First-principles data

CuRhY₂ (P4/mmm) by DFT (r2SCAN) → nearest neighbours (Y–Cu) 2.98 Å, nearest neighbours (Y–Rh) 2.98 Å
Au₄Ag₄Se₃S (Cm) by DFT (r2SCAN) → mean electron mass 0.16 m_e
barium trisulfide (P2₁2₁2) by DFT (r2SCAN) (remark: signs depend on the cell's orientation) → second-harmonic coefficient (d14) 2.50 pm/V
Ag₃PoF₇ (Cm) by r2SCAN shifted to the HSE06 gap + spin-orbit coupling → refractive index at 589 nm (at 18° from a) 1.84, refractive index at 589 nm (along b) 1.84, refractive index at 589 nm (at 11° from c) 1.87
VIn₂Cl₂F₂ (C2/m) by hybrid DFT (HSE06) → sizes of the largest moments within atomic spheres (V) 2.21 μB
Bi₂Pd₅Se₂ (C2/m) by DFT (r2SCAN) → electrons per atom (filled shells, Se 4p) 4.4, band centre from the Fermi level (filled shells, Se 4p) -3.80 eV
CaTi₃B₄O₁₂ (C2) by r2SCAN+U → energy above hull 13 meV/atom, density 3.39 g/cm³
AlInS₂ (C2/c) by DFT-PBEsol → mean electron mass 0.19 m_e